DFT results

trigonal AuBi₂ in P3̄m1, No. 164 by r2SCAN+rVV10 => unscreened plasma energy of the conduction electrons 7.53 eV, minimum Drude plasma frequency over polarization directions 6.76 eV, lowest plasmon frequency 10.45 eV, localised surface plasmon Q factor (−ε_1/ε_2) for 633 nm light 1.2, solar absorptance at zero transmittance 16 %, luminous transmittance of a 10 nm thick film 16 %
hexagonal Y₂RhAl₃ in P6₃/mmc, No. 194 by DFT-r2SCAN => unscreened plasma energy of the conduction electrons 2.60 eV, minimum Drude plasma frequency over polarization directions 2.17 eV, lowest plasmon frequency 15.33 eV, solar absorptance at zero transmittance 46 %, luminous transmittance of a 10 nm thick film 23 %, width of the hyperbolic frequency range 0.00 eV
orthorhombic Ba₃Ag₂Sn₉ in Immm, No. 71 by DFT-r2SCAN => unscreened plasma energy of the conduction electrons 3.46 eV, minimum Drude plasma frequency over polarization directions 2.59 eV, lowest plasmon frequency 11.18 eV, localised surface plasmon Q factor (−ε_1/ε_2) for 633 nm light 0.04, solar absorptance at zero transmittance 39 %, luminous transmittance of a 10 nm thick film 20 %
orthorhombic Pt₃Sn₂ in Cmcm, No. 63 by DFT-r2SCAN => unscreened plasma energy of the conduction electrons 5.31 eV, minimum Drude plasma frequency over polarization directions 4.49 eV, lowest plasmon frequency 13.98 eV, localised surface plasmon Q factor (−ε_1/ε_2) for 633 nm light 0.07, solar absorptance at zero transmittance 40 %, luminous transmittance of a 10 nm thick film 26 %
ZnInSnS4 in Imma by DFT-r2SCAN => unscreened plasma energy of the conduction electrons 2.54 eV, minimum Drude plasma frequency over polarization directions 2.21 eV, lowest plasmon frequency 1.03 eV, above-plasmon transparency window width 0.49 eV, solar absorptance at zero transmittance 75 %, luminous transmittance of a 10 nm thick film 77 %
tetragonal Mg₂AgBi in P4/mmm, No. 123 by DFT-r2SCAN => unscreened plasma energy of the conduction electrons 6.34 eV, minimum Drude plasma frequency over polarization directions 5.57 eV, lowest plasmon frequency 11.98 eV, localised surface plasmon Q factor (−ε_1/ε_2) for 633 nm light 0.49, solar absorptance at zero transmittance 33 %, luminous transmittance of a 10 nm thick film 22 %
cubic Mn₇Co in Im3̄m, No. 229 by DFT-r2SCAN => unscreened plasma energy of the conduction electrons 4.24 eV, lowest plasmon frequency 15.31 eV, solar absorptance at zero transmittance 48 %, luminous transmittance of a 10 nm thick film 33 %, mean imaginary dielectric constant ε₂ due to interband transitions at wavelengths of 800 to 2500 nm 23
trigonal VWP₂ in P3̄m1, No. 164 by DFT-r2SCAN => unscreened plasma energy of the conduction electrons 4.18 eV, minimum Drude plasma frequency over polarization directions 3.85 eV, lowest plasmon frequency 22.78 eV, solar absorptance at zero transmittance 44 %, luminous transmittance of a 10 nm thick film 21 %, width of the hyperbolic frequency range 0.00 eV
rhombohedral BaPdGaAl in R3m, No. 160 by DFT-r2SCAN => unscreened plasma energy of the conduction electrons 4.59 eV, minimum Drude plasma frequency over polarization directions 2.53 eV, lowest plasmon frequency 11.00 eV, localised surface plasmon Q factor (−ε_1/ε_2) for 633 nm light 0.47, solar absorptance at zero transmittance 45 %
hexagonal Ta₆MnGa₂ in P6̄2m, No. 189 by DFT-r2SCAN => unscreened plasma energy of the conduction electrons 3.88 eV, minimum Drude plasma frequency over polarization directions 2.27 eV, lowest plasmon frequency 20.68 eV, solar absorptance at zero transmittance 43 %, luminous transmittance of a 10 nm thick film 18 %, width of the hyperbolic frequency range 0.00 eV
hexagonal Nb₂V₃Al in P6₃/mmc, No. 194 by DFT-r2SCAN => unscreened plasma energy of the conduction electrons 3.78 eV, minimum Drude plasma frequency over polarization directions 3.70 eV, lowest plasmon frequency 19.51 eV, localised surface plasmon Q factor (−ε_1/ε_2) for 633 nm light 0.08, solar absorptance at zero transmittance 37 %, luminous transmittance of a 10 nm thick film 17 %
monoclinic NbNi₆Cu₅ in P2/m, No. 10 by DFT-r2SCAN => unscreened plasma energy of the conduction electrons 3.54 eV, minimum Drude plasma frequency over polarization directions 2.88 eV, lowest plasmon frequency 11.83 eV, localised surface plasmon Q factor (−ε_1/ε_2) for 633 nm light 0.44, solar absorptance at zero transmittance 34 %, luminous transmittance of a 10 nm thick film 19 %
Sr2Ru2Rh3B4 in Fmmm by DFT-r2SCAN => unscreened plasma energy of the conduction electrons 3.23 eV, minimum Drude plasma frequency over polarization directions 2.76 eV, lowest plasmon frequency 12.91 eV, localised surface plasmon Q factor (−ε_1/ε_2) for 633 nm light 0.05, solar absorptance at zero transmittance 50 %, luminous transmittance of a 10 nm thick film 38 %
tetragonal EuInN in P4/nmm, No. 129 by DFT-r2SCAN => unscreened plasma energy of the conduction electrons 4.32 eV, minimum Drude plasma frequency over polarization directions 2.01 eV, lowest plasmon frequency 12.74 eV, localised surface plasmon Q factor (−ε_1/ε_2) for 633 nm light 0.48, solar absorptance at zero transmittance 43 %
hexagonal ZrNi₂Ga₃ in P6/mmm, No. 191 by DFT-r2SCAN => unscreened plasma energy of the conduction electrons 4.65 eV, minimum Drude plasma frequency over polarization directions 4.59 eV, lowest plasmon frequency 15.85 eV, solar absorptance at zero transmittance 47 %, luminous transmittance of a 10 nm thick film 24 %, width of the hyperbolic frequency range 0.00 eV
cubic CePu₂O₄ in Fd3̄m, No. 227 by r2SCAN+U => unscreened plasma energy of the conduction electrons 1.29 eV, solar absorptance at zero transmittance 77 %, luminous transmittance of a 10 nm thick film 69 %, mean imaginary dielectric constant ε₂ due to interband transitions at wavelengths of 800 to 2500 nm 7.6